CrNb3S6 (P6_322, No. 182), (0001)-oriented surface by r²SCAN → ΔE_ads of undissociated NH3 at the r²SCAN level -1.48 eV
Tm4Ni3Ga (Pmm2, No. 25), (001)-oriented surface by r²SCAN → ΔE_ads of undissociated NH3 at the r²SCAN level -0.85 eV
Zr5InPb3 (P6_3/mcm, No. 193), (10-10)-oriented surface by r²SCAN → ΔE_ads of undissociated NH3 at the r²SCAN level -1.02 eV